With r²SCAN, we obtain for Pt2B (Pnnm) a signed distance to the hull of all other phases (positive above) of 37 meV atom⁻¹ and a DOS at EF of 0.28 per eV per atom.
Calculations on Pd4Zn3Al (I4/mmm, No. 139) with MACE-MPA-0 (machine-learned potential) (remark: doubtful: it relaxed to a cell whose proportions differ from the given one's by over 8%) yield a C44 of 74.60 GPa, a ν_VRH of 0.409, a vL (polycrystal) of 4.218 km/s, a transverse elastic wave velocity in the polycrystal of 1.654 km/s and an elastic Debye temperature θD of 229.1 K.
Calculations on NiCu6Zn5 (Immm, No. 71) with r²SCAN yield a L* value of 89, an a* of 0.00, a colour coordinate b* of 18 and a C*ab of 18.
Calculations on AgZnGaTe3 (C2221) with r²SCAN yield a bulk elastic modulus of 47 GPa.
Calculations on a neutral Li interstitial in Ta2Pt2Se5Te3 (P3m1) (36-atom cell) with optB86b-vdW yield a mean density of states in a window of roughly ±0.4 eV centred on EF of 0.410 states/eV per atom.
With r2SCAN with spin–orbit coupling, we obtain for Tl2GeTe3O12 (R-3m, No. 166) a r2SCAN+SOC band gap of 1.82 eV.
With r²SCAN, we obtain for V2Ga (Cmcm, No. 63) a single-crystal elastic constant C44 of 120 GPa, a single-crystal elastic constant C55 of 146 GPa and a single-crystal elastic constant C66 of 82.1 GPa.
With r²SCAN, we obtain for YMgRh4Ga2 (P4/mmm, No. 123) a Drude plasma energy ħΩ_p of 3.86 eV, an RMS Fermi velocity of 5.67 ×10⁵ m/s, a product of electrical resistivity ρ and carrier mean free path λ of 21.0 ×10⁻¹⁶ Ω m², a lowest free-carrier plasma energy of 3.80 eV, a largest intraband plasma frequency of 3.97 eV and a resistivity × MFP along the best axis of 19.6 ×10⁻¹⁶ Ω m².
With r2SCAN+U, we obtain for Sr3ZnNiO6 (R-3c, No. 167) (at 600 K) a cubic anharmonicity of the forces at classical thermal amplitudes as a percentage of the harmonic term of 20, a 100 × τ_4ph⁻¹/τ_total⁻¹ for heat-carrying modes of 13 and a wave-like tunneling share of κL in percent of 24.
Calculations on FeIr2Cu (C2/m, No. 12) with r²SCAN yield a Drude plasma energy ħΩ_p of 4.87 eV, an RMS Fermi velocity of 4.25 ×10⁵ m/s, a product of electrical resistivity ρ and carrier mean free path λ of 9.93 ×10⁻¹⁶ Ω m², a lowest free-carrier plasma energy of 4.17 eV, a largest intraband plasma frequency of 5.99 eV and a resistivity × MFP along the best axis of 7.11 ×10⁻¹⁶ Ω m².
With r²SCAN, we obtain for KPrP4O12 (C2/c, No. 15) a me*[010] of 0.51 m_0, an effective electron mass at 9° to the a direction of 0.54 m_0 and an electron effective mass at 9° from the normal to the ab plane of 0.57 m_0.
With r²SCAN, we obtain for La2Au4Zn3In (P-4m2, No. 115) a DOS at the Fermi level of 0.69 per eV per atom.
With r²SCAN, we obtain for Ca2NCl (R-3m, No. 166) a bulk elastic modulus of 65 GPa.
With r²SCAN, we obtain for Hf3Pd4P3 (Pnma, No. 62) an ε′(633 nm) of 11 and an imaginary part of the dielectric constant at a wavelength of 633 nm of 22.
Calculations on Ag3PtRh3O8 (C2/m, No. 12) with r²SCAN yield a K/μ of 4.40, a compressional wave velocity of 4.79 km/s, a S-wave velocity VS of 2.00 km/s, an average sound speed v_avg of 2.26 km/s, a ΘD of 282 K and a minimum lattice thermal conductivity of 0.86 W m-1 K-1.
With r2SCAN+rVV10, we obtain for amorphous Ge9Ag5Te66S20 (remark: a learned potential made the glass) a mass per unit volume of 5.33 g cm⁻³.